Ba₂RhNi in R3m / r2SCAN+rVV10 / unit cell volume (hexagonal axes, Z = 3): 395.8 Å³
TiMnRu2 in P4/mmm / r2SCAN / unit cell volume (4 atoms): 55.59 Å³ / volume per atom: 13.90 Å³
NaTi₂VO₆ in C2/m / r2SCAN+U / unit cell volume (40 atoms): 458.0 Å³
PtCoSi4 in P4/mmm / PBE / unit cell volume (6 atoms): 86.76 Å³ / volume per atom: 14.46 Å³
Bi₂Hf₂₄Zr₁₁Ge₁₁O₉₆ in P1 / r2SCAN / unit cell volume: 1587 Å³ / number of formula units Z: 1
TaMoSSe₃ in P3m1 / rev-vdW-DF2 / unit cell volume: 123.5 Å³ / number of atoms in the cell: 6 / volume per atom: 20.58 Å³
RbKNb2O6 in Cm / r2SCANh / unit cell volume: 529.6 Å³ / number of atoms in the cell: 40
NaSrGaP₂ in C2/m / r2SCAN+rVV10 / unit cell volume: 488.6 Å³ / number of atoms in the cell: 20 / volume per atom: 24.43 Å³
Ti₄Mo in R3̄m / EAM (force field) / unit cell volume (hexagonal axes, 15 atoms): 259.8 Å³
LiPd₂Sn in Fm3̄m / r2SCAN / unit cell volume (16 atoms): 249.7 Å³ / volume per atom: 15.60 Å³
Hf₂B₃ in R3̄m / r2SCAN+rVV10 / unit cell volume (hexagonal axes): 333.6 Å³ / number of formula units Z: 6
Ca₄AsCl₅ in Cmmm / r2SCAN+rVV10 / unit cell volume: 544.4 Å³ / number of formula units Z: 2 / volume per atom: 27.22 Å³
SnClF in R3̄ / r2SCAN+rVV10 / unit cell volume (hexagonal axes): 1243 Å³ / number of atoms in the cell: 54
NaBO2 in Cmc21 / LDA (remark: doubtful: it relaxed to a cell whose proportions differ from the given one's by over 8%) / unit cell volume: 190.7 Å³ / number of formula units Z: 4
NaMgHg₂ in Fm3̄m / r2SCAN / unit cell volume: 353.6 Å³ / number of formula units Z: 4
CdZn5S6 in P3m1 / SevenNet-0 (machine-learned potential) / unit cell volume (Z = 1): 254.2 Å³ / volume per atom: 21.18 Å³